Simulation summary

When a Hf-for-Ti substitution (13-fold site) in Ti6FeIn2 (space group P-62m, no. 189) (1/18 substitution) is calculated with DFT (PBEsol), the substitution energy E_sub is 0.05 eV.

When CuZnAuF6 (space group C2/c, no. 15) is calculated with r2SCAN meta-GGA, the splitting between the top valence band and the next same-spin band is 0.00 eV.

When V(SO4)2Cl (space group C2/m, no. 12) is calculated with HSE06 hybrid DFT, the magnitude of the largest Cl magnetic moment within atomic spheres is 0.84 Bohr magnetons and the magnitude of the largest V magnetic moment within atomic spheres is 0.83 Bohr magnetons.

When Ba2P2O7 (space group Pnma) (at 300 K) is calculated with r2SCAN meta-GGA, the frequency at 50% cumulative lattice thermal conductivity is 45 cm⁻¹ and the frequency at 90% cumulative lattice thermal conductivity is 117 cm⁻¹.

We ran r2SCAN meta-GGA on a neutral Hf vacancy defect (site 3 of 3) in Hf3VC2As2 (space group P3m1, no. 156) (32-atom supercell, referenced to the pure elements) and found that its formation energy is 5.03 eV.

When Ta7S12 (space group C2/m) is calculated with r2SCAN+rVV10, the barrier height for layer gliding is 2.21 meV/Å² and the interlayer sliding barrier (at the harder gap if there are two) is 2.21 meV/Å².

When Ni2PtSi2 (space group P4/mbm, no. 127) is calculated with r2SCAN meta-GGA (remark: metallic, and in good metals electrons carry most of the heat), the electronic thermal conductivity LσT at 300 K (Wiedemann–Franz) is 28 W/(m·K), the Pugh ratio (K/G) is 3.41, the speed of longitudinal sound waves is 5.38 km/s, the transverse speed of sound is 2.47 km/s, the Debye sound velocity vD is 2.78 km/s, the θ_Debye is 361 K and the glass limit of κ_lat is 1.1 W/(m·K).

We ran r2SCAN+rVV10 on ordered Mg0.5Zn0.5Te (space group P-4m2, no. 115) and found that its high-frequency edge of the phonon DOS is 306 cm⁻¹, its highest longitudinal-optic mode frequency at the Brillouin zone centre is 306 cm⁻¹, its first moment of the normalized phonon density of states is 144 cm⁻¹, its TD derived from the average phonon frequency is 277 K, its max. phononic bandgap width is 55 cm⁻¹ and its zero-point energy (ZPE) is 26.8 meV/atom.

We ran r2SCAN meta-GGA on Sc2FePd9 (space group P4/mmm, no. 123) and found that its Vzz(Sc) is 0.01 ×10²¹ V/m², its Vzz(Fe) is -0.54 ×10²¹ V/m² and its Fe-site field-gradient asymmetry parameter is 0.00.

When Hf2Sn2O (space group P4/mmm, no. 123) is calculated with r2SCAN meta-GGA, the density is 10.41 g/cm³, the mean nearest-neighbour (NN) spacing is 2.434 angstrom, the cell parameter a is 4.856 angstrom, the c-axis length is 4.127 angstrom and the average of the 2 shortest interatomic distances from the Sn site is 2.428 angstrom.

We ran HISS on Ta5WMn4 (space group P4/mmm, no. 123) (at 3 GPa) and found that its mean atomic volume is 14.6 Å³/atom.

When a pair made of an O-for-N substitution and a Ge-for-Si substitution in β-silicon nitride (space group P63/m, no. 176) is calculated with HSE06 hybrid DFT (remark: the host may rearrange around Ge_Si–O_N(-3); some electrons of Ge_Si–O_N(-3) may be the host's own; the host may rearrange around O_N(-1)), the E_bind for Ge(Si)[2-] + O(N)[-] ⇌ (Ge(Si)–O(N))[3-] (> 0 is attractive) is 0.23 eV.

When Sc12Ni6Cu (space group Im-3, no. 204) is calculated with r2SCAN meta-GGA, the Vzz(Sc) is -1.47 ×10²¹ V/m², the Sc-site field-gradient asymmetry parameter is 0.65, the modulus of the scandium nuclear quadrupole coupling e²Qq/h is 7.84 MHz, the highest ν_NQR(Sc) is 1.60 MHz, the Vzz(Ni) is -6.82 ×10²¹ V/m² and the Ni-site field-gradient asymmetry parameter is 0.87.

When Hf4N (space group Pm-3m, no. 221) (-2.25% axial strain along [001] at fixed cross-section) is calculated with r2SCAN meta-GGA, the calculated bandgap energy is 0.00 eV.

When HoAgSe2 (space group P212121, no. 19) is calculated with r2SCAN meta-GGA, the effective hole mass parallel to b is 0.46 m_0, the mh* (∥ c) is 0.60 m_0 and the effective mass of holes in the a direction is 0.87 m_0.

We ran r2SCAN meta-GGA on Y3Au3Sb4 (space group I-43d, no. 220) and found that its shear modulus is 42.5 GPa, its Young's modulus (Y) is 109 GPa, its Poisson's ratio is 0.29, its density is 9.18 g/cm³, its bulk modulus (K) is 86.2 GPa and its universal anisotropy index A^U is 0.01. Measurements on it find a density of 9.35 g/cm³ (directly measured density).

We ran HSE12 on Si4C3Ge (space group P-43m, no. 215) (at 16 GPa) and found that its calculated bandgap energy is 0.00 eV.

When BaCr2S4 (space group Pmmn, no. 59) (at T = 300 K) is calculated with r2SCAN meta-GGA, the lattice contribution to the thermal conductivity is 6.0 W/(m·K), the κL (isotopically pure) is 6.1 W/(m·K), the κ_lat (grain size 100 nm) is 4.2 W/(m·K), the lattice component of thermal diffusivity is 3.6 mm²/s, the constant-volume volumetric heat capacity ρc_v is 1.64 MJ/(m³ K) and the mode-heat-capacity-weighted average anharmonic linewidth as a percentage of frequency is 0.84.

When C7H8CuIN2O2 (space group P-1, no. 2) is calculated with r2SCAN+rVV10, the splitting of the top two valence bands is 0.15 eV.

We ran r2SCAN meta-GGA on La2ScAlO6 (space group P21/c) and found that its elastic constant C46 is 9.1 GPa.

We ran r2SCAN meta-GGA on Ca4Pd2Cu (space group Cm, no. 8) and found that its partial DOS of Ca 3d states at EF per eV and Ca atom is 0.31, its partial DOS of Pd 4d states at EF per eV and Pd atom is 0.062 and its partial DOS of Cu 3d states at EF per eV and Cu atom is 0.033.

When Ti3TaAl2C2 (space group P3m1, no. 156) is calculated with r2SCAN meta-GGA, the median phonon energy weighted by contribution to the resistivity at 77 K is 22 meV.

When P4/nmm LaOCl(001) on P4/nmm NdOCl(001) is calculated with r2SCAN+rVV10 with HSE06 band edges (remark: 4f levels left out), the Ev(LaOCl) - Ev(NdOCl) is -0.215 eV and the Ec(LaOCl) - Ec(NdOCl) is -0.552 eV.

When Sc2Co5InB2 (space group P4/mbm, no. 127) is calculated with r2SCAN meta-GGA, the Vzz(Sc) is -2.07 ×10²¹ V/m², the Sc-site field-gradient asymmetry parameter is 0.85, the modulus of the scandium nuclear quadrupole coupling e²Qq/h is 11.0 MHz, the highest ν_NQR(Sc) is 2.17 MHz, the Vzz(In) is 7.37 ×10²¹ V/m² and the In-site field-gradient asymmetry parameter is 0.01.